compound & space group & functional & remark & result \\
\hline
MnIrGa & P63/mmc, no. 194 & r2SCAN & - & net moment 0.00 μB/formula unit \\
K2TeCl4 & P4/mmm, no. 123 & r2SCAN & - & net moment 0.00 μB per formula unit \\
BaCaZn2 & Pmc21, no. 26 & r2SCAN & - & magnetic moment per formula unit 0.00 μB \\
Ce2CN2O2 & P-3m1 & PBEsol & other calculations of this phase find no net moment & magnetic moment 2.00 μB per formula unit \\